r2SCAN+rVV10 run on cubic AlAs(110) on top of tetragonal AlGaAs2(112) [zincblende (110)], coincidence cell 2 finished: work of separation = 1.91 J/m², shortest interfacial contact distance = 2.44 angstrom, potential step due to the interface dipole = -0.05 eV